Computed values

When infinite-layer CuO₂Sr (space group P4/mmm, No. 123) is calculated with SevenNet-l3i5 (machine-learned potential), the atomic volume is 14 Å³ per atom.
We ran r2SCAN+rVV10 on Ba3NbP3O (space group Pnma) and found that its rms displacement of P along the a axis at 298 K is 0.114 Å, its b-axis RMS displacement of P at 298 K is 0.113 Å, its P c-axis RMS displacement at 298 K is 0.112 Å, its rms displacement of O along the a axis at 298 K is 0.092 Å, its b-axis RMS displacement of O at 298 K is 0.107 Å and its O c-axis RMS displacement at 298 K is 0.109 Å.
When CaF₆NaRb₂ (space group Fm3̄m, No. 225) (under 6 GPa pressure) is calculated with HSE, the atomic volume is 16 Å³ per atom.
When Te₉V₂ (space group C2/c, No. 15) is calculated with r2SCAN+rVV10, the electron effective mass at 17° from the c axis is 0.31 mₑ, the me* along b is 1.3 mₑ and the conduction-band effective mass 17° off the bc-plane normal is 2.7 mₑ.